Sc4PdZnAl2 (space group R-3m) / r2SCAN meta-GGA (remark: metallic, and in good metals electrons carry most of the heat) / B/G: 2.07 / longitudinal sound velocity: 5.72 km s⁻¹ / S-wave velocity V_S: 3.10 km s⁻¹ / Debye sound velocity v_D: 3.46 km s⁻¹ / θ_D: 387 K / minimal lattice thermal conductivity (k_min): 0.93 W m-1 K-1
YMgAgIn (space group F-43m) / r2SCAN meta-GGA (remark: metallic, and in good metals electrons carry most of the heat) / B/G: 2.49 / longitudinal sound velocity: 4.02 km s⁻¹ / S-wave velocity V_S: 2.06 km s⁻¹ / Debye sound velocity v_D: 2.31 km s⁻¹ / θ_D: 243 K / minimal lattice thermal conductivity (k_min): 0.57 W m-1 K-1